Formula & Symmetry & Functional & Result \\
\hline
intermetallic VPt7 & I4/mmm, No. 139 & DFT-r2SCAN & C11 346 GPa; C12 230 GPa; C13 209 GPa; C33 347 GPa; C44 97.4 GPa; C66 121 GPa \\
C14H11BrO2S & P21 & r2SCAN+rVV10 & C11 15.4 GPa; C12 9.9 GPa; C13 8.4 GPa; C22 20.1 GPa; C23 10.8 GPa; C33 41.5 GPa \\
SrCaAuBi & F-43m & r2SCAN+rVV10 & C11 92.9 GPa; C12 19.8 GPa; C44 15.6 GPa \\
SrRhGeN & P4/nmm & DFT-r2SCAN & C11 145 GPa; C12 73.2 GPa; C13 84.2 GPa; C33 206 GPa; C44 56.4 GPa; C66 68.0 GPa \\